Formula; Symmetry; Method; Energy above the convex hull [meV per atom]; E_coh [eV/atom]; DOS(E_F) [per eV per atom]; Band value of the electronic specific heat coefficient [mJ/(mol K²)]; Density [g/cm3]
Sc5Ru4In; P4/mmm, no. 123; DFT-r2SCAN; 2; 5.38; 0.53; 12.5; 7.05